Simulation summary

- AgCu3In4Te8 (P1, #1): r²SCAN+rVV10 elastic tensor component C44 17.1 GPa, elastic tensor component C55 26.9 GPa, elastic tensor component C66 26.7 GPa, elastic tensor component C14 0.0 GPa, elastic tensor component C15 0.1 GPa, elastic tensor component C16 -0.1 GPa
- Nd2AlO3N (I4mm): r2SCAN elastic tensor component C11 333 GPa, elastic tensor component C12 105 GPa, elastic tensor component C13 136 GPa, elastic tensor component C33 301 GPa, elastic tensor component C44 132 GPa, elastic tensor component C66 136 GPa
- Y2MnS4 (Fd-3m, #227): r2SCAN elastic tensor component C11 94.7 GPa, elastic tensor component C12 53.3 GPa, elastic tensor component C44 31.8 GPa
- Pb6Se5 (C2/m): r²SCAN+rVV10 elastic tensor component C11 67.9 GPa, elastic tensor component C12 19.2 GPa, elastic tensor component C13 36.2 GPa, elastic tensor component C22 66.4 GPa, elastic tensor component C23 37.4 GPa, elastic tensor component C33 56.3 GPa
- Fe(SeO4)F (P-1): r²SCAN+U elastic tensor component C24 0.3 GPa, elastic tensor component C25 -7.6 GPa, elastic tensor component C26 4.1 GPa, elastic tensor component C34 -14.9 GPa, elastic tensor component C35 3.8 GPa, elastic tensor component C36 -7.1 GPa
- Ga4SnS7 (Pmn2_1, #31): r2SCAN elastic tensor component C44 15.7 GPa, elastic tensor component C55 20.7 GPa, elastic tensor component C66 16.2 GPa
- NbFeP (Pnma, #62): r2SCAN elastic tensor component C44 171 GPa, elastic tensor component C55 158 GPa, elastic tensor component C66 164 GPa
- Y4PtAsTe2 (P2/m, #10): r²SCAN+rVV10 elastic tensor component C46 17.9 GPa
- Nb3NiSi3 (C2/m, #12): r2SCAN elastic tensor component C44 141 GPa, elastic tensor component C55 103 GPa, elastic tensor component C66 116 GPa, elastic tensor component C15 10.8 GPa, elastic tensor component C25 -2.6 GPa, elastic tensor component C35 -1.5 GPa
- ScCr(BO3)2 (R-3, #148): r²SCAN+U elastic tensor component C11 398 GPa, elastic tensor component C12 142 GPa, elastic tensor component C13 120 GPa, elastic tensor component C33 241 GPa, elastic tensor component C44 94.6 GPa, elastic tensor component C14 34.7 GPa
- Ti(IO3)4 (P-1, #2): r2SCAN elastic tensor component C11 80.9 GPa, elastic tensor component C12 24.8 GPa, elastic tensor component C13 18.7 GPa, elastic tensor component C22 36.5 GPa, elastic tensor component C23 13.0 GPa, elastic tensor component C33 47.0 GPa
- C-type VP3O9 (Cc): r²SCAN+U elastic tensor component C44 47.8 GPa, elastic tensor component C55 51.3 GPa, elastic tensor component C66 59.9 GPa, elastic tensor component C15 -15.5 GPa, elastic tensor component C25 -0.3 GPa, elastic tensor component C35 3.1 GPa
- ZrTiNi2Cu2Al2 (P-4m2, #115): r2SCAN elastic tensor component C11 261 GPa, elastic tensor component C12 82.7 GPa, elastic tensor component C13 131 GPa, elastic tensor component C33 213 GPa, elastic tensor component C44 85.6 GPa, elastic tensor component C66 41.0 GPa
- V4SiC2P (P-6m2, #187): r2SCAN elastic tensor component C11 340 GPa, elastic tensor component C12 146 GPa, elastic tensor component C13 173 GPa, elastic tensor component C33 360 GPa, elastic tensor component C44 211 GPa
- RbAu(SO4)2 (P-1, #2): r2SCAN elastic tensor component C11 57.2 GPa, elastic tensor component C12 10.4 GPa, elastic tensor component C13 19.0 GPa, elastic tensor component C22 28.6 GPa, elastic tensor component C23 14.9 GPa, elastic tensor component C33 48.5 GPa
- RhTi2Se4 (C2/m, #12): r2SCAN elastic tensor component C46 9.2 GPa